| crystal | symmetry | case | method | remark | result |
|---|---|---|---|---|---|
| TaNb₃Mo | Cm | - | r2SCAN | - | occupation n_5d per Ta atom 3.9; occupied Ta 5d band center relative to the Fermi level -1.88 eV; occupation n_4d per Nb atom 4.2; occupied Nb 4d band center relative to the Fermi level -1.74 eV; occupation n_4d per Mo atom 5.2; occupied Mo 4d band center relative to the Fermi level -1.98 eV |
| PuH₂Br | R3̄m | - | r2SCAN+rVV10 | - | basal-plane hole effective mass 38 mₑ |
| La4As2SeS | Imma | - | r2SCAN+rVV10 | - | shear modulus of elasticity 43.4 GPa; Young's modulus 109 GPa; Poisson's ratio 0.26; mass density 6.04 g/cc; bulk modulus of elasticity 75.9 GPa; universal anisotropy 1.4 |
| K₂Ca₃Si₃O₁₀ | P1̄ | - | r2SCAN shifted to the HSE06 gap | - | static refractive index n(0) 1.64; electronic contribution to the dielectric constant 2.69; n(589 nm) 1.65; birefringence in the long-wavelength limit 0.010; birefringence at 589 nm 0.010; V-number 65 |
| RbAtBr₂ | R3̄m | - | r2SCAN+rVV10 | - | average volume per atom 52.5 Å^3/atom |
| Rb₃Tl₄InI₈ | R3̄m | - | r2SCAN+rVV10 | - | principal EFG component V_zz at the Rb site 0.48 ×10²¹ V/m²; EFG asymmetry parameter η at the Rb site 0.86; magnitude of C_Q(Rb) 1.55 MHz; highest NQR transition frequency for Rb 0.868 MHz; principal EFG component V_zz at the In site -0.42 ×10²¹ V/m²; EFG asymmetry parameter η at the In site 0.00 |
| La₃Ni₂Zn₂Si₄ | Immm | - | r2SCAN | - | average interband dielectric loss factor ε″ over the 800–2500 nm band 25 |
| PdCrTiO₆ | P4₂nm | - | HSE06 | - | calculated E_g^dir 1.95 eV |
| TaIrAl | I4mm | - | HSE03 | - | DOS near E_F (about ±0.2 eV) 0.484 states/eV per atom; mean Fermi speed 4.927 10⁵ m/s |
| Nb₃SeCl₇ | P3m1 | - | r2SCAN+rVV10 | - | energy above the hull (EAH) 0.0 meV atom⁻¹; atomisation energy per atom 4.54 eV atom⁻¹; mass density 3.99 g/cc |
| NbCrPt₂ | P4/mmm | - | r2SCAN + spin-orbit coupling | - | orbital moment per Nb atom (M ∥ c) -0.014 μB; orbital moment per Cr atom (M ∥ a) 0.027 μB |
| Sn₄SiSe₆ | Cc | - | r2SCAN+rVV10 | - | occupation n_5s per Sn atom 1.9; occupied Sn 5s band centre relative to the VBM -5.91 eV; occupation n_5p per Sn atom 1.8; occupation n_3p per Si atom 2.3; occupation n_4p per Se atom 4.5; occupied Se 4p band centre relative to the VBM -3.02 eV |
| R3̄m B₆O(101̄1)/R3̄m Cs₂O(101̄4) | - | - | r2SCAN+rVV10 | - | W_sep 1.63 J m-2; minimum atom–atom distance between film and substrate 1.35 Å; interface dipole Δ 3.84 eV |
| LiSrInO₃ | P2₁/m | - | r2SCAN | - | magnitude of C_Q(Sr) 37.6 MHz; highest NQR transition frequency for Sr 6.27 MHz; principal EFG component V_zz at the In site -6.61 ×10²¹ V/m²; EFG asymmetry parameter η at the In site 0.89; magnitude of C_Q(In) 123 MHz; highest NQR transition frequency for In 19.2 MHz |
| Cs₃PtP₂ | C2/c | - | r2SCAN+rVV10 | - | volume-normalized absorption cross section of a small nanosphere in water (400–700 nm) 10 μm²/μm³; volume-normalized absorption cross section of a small nanosphere in water (700–1350 nm) 4.7 μm²/μm³ |
| amorphous Si₀.₈In₀.₂O₁.₁₆N₀.₅–4H-SiC interface | - | - | r2SCAN with hybrid band edges | a learned potential made the glass; this method failed a lab check: barrier for electrons | conduction band discontinuity (barrier for electrons) 0.689 eV |
| Ag3InGa2Se6 | I-4 | electrons | HSE06 + spin-orbit coupling | - | thermopower S with 1e+18 carriers/cm³ at 300 K -221 uV/K; thermopower S with 1e+19 carriers/cm³ at 300 K -75 uV/K; thermopower S with 1e+20 carriers/cm³ at 300 K -21 uV/K |
| Fe₂WSi | P4/mmm | - | r2SCAN | - | ε_1 at 633 nm 5.9; imaginary part of the relative permittivity at 633 nm 24 |
| TeSe₃O | P1 | - | HSE06 + spin-orbit coupling | - | electrical conductivity per relaxation time σ/τ of the undoped material in its most conductive direction at 900 K 0.00029 ×10¹⁸ per Ω m s; undoped σ/τ along the second-best conducting axis at 900 K 0.00018 ×10¹⁸ per Ω m s; intrinsic conductivity per relaxation time σ/τ at 900 K along the least conductive axis 0.00012 ×10¹⁸ per Ω m s |
| Gd₂Mn₃Sb₄S₁₂ | P1̄ | - | r2SCAN | - | average Bader charge of Gd 1.94 e; average Bader charge of Mn 1.27 e; average Bader charge of Sb 1.29 e; average Bader charge of S -1.07 e |
| Ba₂TiTaO₆ | Fm3̄m | - | r2SCAN | - | shear modulus of elasticity 105 GPa; Young's modulus 258 GPa |
| Y₂Co₃Al₉(100) surface | Cmcm | CoAl₂ termination above Y | r2SCAN | - | γ_surf 1.76 J m-2 |
| GdIn₃Ga₈F₃₆ | P3̄m1 | - | PBE0 | - | mass density 4.00 g/cc; signed distance to the hull of all other phases (positive above) 20 meV atom⁻¹ |
| FePd₃Ni₄ | I4/mmm | - | EAM (force field) | - | compression modulus 149 GPa |